DFT results

Crystal  Symmetry  Theory  Result
Br2 Cl2 Pd1 Rb2  Cmmm  r2SCAN+rVV10  electron effective mass 0.96 electron masses
Br12 Mn5 Pb1  C2/m  r2SCAN+U+rVV10 shifted to the HSE06 gap  onset of direct absorption at 1 per μm 4.52 eV; calculated onset above band gap 0.47 eV; onset of direct absorption at 10 per μm 5.00 eV; direct absorption at 589 nm 0.00 per μm; efficiency of an ideal solar cell 0.5 μm thick by direct absorption 0.0 %